DFT results

HgAsP in C2221 (temperature: 600, bands: hse06, carriers: holes, doping: 19) was studied in strained cells' levels (r²SCAN, without spin-orbit coupling), where its valence-band deformation potential equals 0.7 eV.